TM predicts that ZnSc₂O₄ (#160) has a theoretical smallest direct gap of 2.881 eV.
PET-OMat-S (machine-learned potential) predicts that GaZr₆Sb (#200) has a lowest optical phonon at the zone centre (negative if imaginary) of 85.71 cm⁻¹.
HSE06 predicts that SrCoRuO6 (P312) has a theoretical band gap of 1.11 eV.
r²SCAN gives SrVO₆P (#14) (at 600 K) a cubic forces at classical thermal displacements percent of harmonic of 20, a four phonon percent of heat carrying phonons scattering of 16 and a tunnelling percent of conductivity of 40.
r2SCAN+rVV10 predicts that Cs5I3Br2 (C2/m) has an electron density of states mass of 0.37 m_e, an effective density of conduction states at 300 K of 5.6e+18 per cm³, a distance to the next conduction band of 0.76 eV, a hole mass of 4.2 m_e, a hole density of states mass of 5.7 m_e and an effective density of valence states at 300 K of 3.4e+20 per cm³.
r2SCAN+rVV10 gives the (113) surface of AgSbTe2 (P4/mmm) a surface energy of 0.43 J/m².
r²SCAN gives AlRh₂Mg (#123) a bulk modulus of 172 GPa.
r2SCAN+rVV10 predicts that MnNiSe₄ (#10) has a log moment slope with log volume of 0.22 and a hydrostatic bulk modulus of 38.2 GPa.
HSE06 predicts that Al₄CoRu₃ (#65) (remark: doubtful: it includes the strain energy of another functional's geometry) has an energy of formation of -0.76 eV per atom.
r2SCAN+rVV10 on a learned potential's paths predicts that migration of the sulfur vacancy in YLaAsS (#160) (path: the easiest) has a migration barrier of 3.07 eV.
MACE-MPA-0 (machine-learned potential) predicts that AlCuCoRu (#216) (remark: without LO-TO splitting) has a top optical phonon of 296 cm⁻¹.
MACE-MPA-0 (machine-learned potential) gives CdSnAg₂Cl₆ (#146) an energy of formation of -0.91 eV per atom.